First-principles data

Crystal	Symmetry	Functional	Remark	Result
Pd2Ni2AgIn5	P3m1	PBEsol	-	volume of the unit cell 181.9 Å³; number of formula units Z 1
TaNiGa	F-43m	B1WC	-	unit cell volume 180.9 Å³; number of formula units Z 4
tetratantalum hafnium pentacarbide (HfTa4C5)	I4/mmm	PET-OMat-S (machine-learned potential)	-	unit cell volume 229.0 Å³; number of atoms in the cell 20
InAl3N2P2	P3m1	PBEsol	-	unit cell volume 131.6 Å³; number of atoms in the cell 8; volume per atom 16.45 Å³
Ga2As2Te5	P-3m1	rev-vdW-DF2	-	volume of the conventional unit cell 264.9 Å³; number of formula units Z 1; volume per atom 29.43 Å³
δ-tungsten mononitride	-	PBEsol	-	volume of the unit cell 20.11 Å³; number of formula units Z 1; volume per atom 10.06 Å³
MgCdSnO3	P4mm	r2SCAN+D3(BJ)	-	cell volume V (Z = 2) 188.5 Å³
Eu2TeCl2	P-3m1	PBE	-	unit-cell volume (Z = 1) 156.5 Å³; volume per atom 31.30 Å³
Ti2ZnSn	P4/mmm	r2SCAN+SOC	-	volume of the conventional unit cell 68.78 Å³; number of atoms in the cell 4; volume per atom 17.20 Å³
C7H6ClN3O4S2	P1	r2SCAN+D3(BJ)-ATM	doubtful: the cell isn't fully relaxed	volume of the conventional unit cell 259.9 Å³; number of atoms in the cell 23
YIr2Al	R-3m	PBEsol	-	unit-cell volume (hexagonal axes) 613.1 Å³; number of formula units Z 9
CaRhPtO6	P312	r2SCAN+rVV10	-	volume of the conventional unit cell 113.2 Å³; number of formula units Z 1
BeCuAgGeSe4	I-4	PBEsol	-	unit cell volume (Z = 2) 339.8 Å³; volume per atom 21.24 Å³
Mg2RhAl2In	C2/m	r2SCAN	-	conventional cell volume (Z = 2) 216.7 Å³
GeSn2Se2Te	Fmm2	PET-OMat-S (machine-learned potential)	-	unit cell volume (24 atoms) 669.8 Å³
GaSn2Bi	I-42d	r2SCAN+SOC	-	cell volume (Z = 4) 543.0 Å³
CdMnS2	P3m1	SevenNet-0 (machine-learned potential)	-	unit cell volume 96.47 Å³; number of atoms in the cell 4
TiPdZn2	Imm2	r2SCAN	-	unit cell volume 115.9 Å³; number of formula units Z 2
ScAlGeO	R-3m	PBEsol	-	volume of the conventional unit cell (hexagonal axes) 383.9 Å³; number of formula units Z 6; volume per atom 16.00 Å³
Sc4PSe3	Pm-3m	HSE03	-	unit cell volume 157.7 Å³; number of atoms in the cell 8
Si2C3	C2/m	r2SCAN	-	volume of the conventional unit cell (Z = 4) 199.2 Å³; volume per atom 9.960 Å³
SrCuSBr	P4/nmm	OFR2	-	cell volume V 180.8 Å³; number of atoms in the cell 8; volume per atom 22.60 Å³
NbCo2	Fd-3m	HSE12s	-	cell volume V 297.0 Å³; number of formula units Z 8
AuCuO2	R-3m	WC	-	conventional cell volume (hexagonal axes, 12 atoms) 167.7 Å³